Computed values

low-temperature argyrodite Cu$_8$GeS$_6$, (110) face by RPBE (remark: relaxed again to a b axis 13% longer than its try's) → adsorption energy of C by RPBE 3.88 eV